Calculated properties

| Crystal | Symmetry | Method | Result |
|---|---|---|---|
| BaIn6Ir | P4/mmm, no. 123 | r²SCAN | cell volume V 209.9 Å³; number of atoms in the cell 8 |
| AlO4Sb | P21/c, no. 14 | r²SCAN | cell volume V 123.2 Å³; number of formula units Z 2 |
| CsPdPu2S4 | Cmcm | r²SCAN | cell volume V 818.2 Å³; number of atoms in the cell 32 |
| L12 Ni3Pt | Pm-3m, no. 221 | AM05 | cell volume V (4 atoms) 46.16 Å³ |